crystal; symmetry; functional; γ [mJ/(mol K²)]
B1 Ga1 Nb2; P6_3/mmc, hexagonal; PBEsol+DMFT; 2.352